- Au2RhCa8 in C2/m: r²SCAN interband imaginary permittivity ε″ at 3 eV 4.0, interband imaginary permittivity ε″ at 5 eV 4.9
- AlK3P2 in P-1, sulfur incorporated on the phosphorus sublattice, Wyckoff position 2i (0.41, 0.41, 0.96), at the chemical potential limit that most favours the defect: r²SCAN+rVV10 with HSE06 band edges (remark: further charges may be stable) E_form at the VBM (q = +1) -0.40 eV, E_form at the VBM (q = 0) 0.85 eV, E_form at the VBM (q = -1) 2.58 eV
- Ir2Mo5Nb in P-4m2: SevenNet-l3i5 (machine-learned potential) (remark: without LO-TO splitting) top zone-centre optical mode 245 1/cm
- BaAg2(CO3)2 in P-3: r²SCAN+rVV10 O 2p PDOS per atom integrated over occupied states 4.9, VBM-referenced center of mass of the occupied O 2p partial DOS -3.65 eV
- BiYCeO2 in I4mm: r²SCAN transport spin polarisation -27 %
- In4LaCa3 in R-3m: r²SCAN electric field gradient Vzz at La -2.35 ×10²¹ V/m², asymmetry parameter η of the La EFG tensor 0.00, La quadrupolar coupling magnitude 11.7 MHz, highest NQR transition frequency for La 2.51 MHz
- Hf4BaS8 in R-3m, neutral argon at an interstitial site, pure-element reservoirs, 26-atom supercell: r²SCAN+SOC (remark: doubtful: it includes the strain energy of another functional's geometry) formation enthalpy 0.5 eV
- La2Y2Ge2O in I4/mmm: r²SCAN μ_0M_s 0.10 T, spin polarization of the density of states at the Fermi level 47 %